First-principles data

Ba4SbTe2Cl in I4/mmm was studied in r²SCAN, where its volume of the conventional unit cell (16 atoms) equals 681.2 Å³.
PrBi2O4Cl in P4/mmm, tetragonal was studied in r²SCAN+rVV10, where its conventional cell volume (8 atoms) equals 138.9 Å³.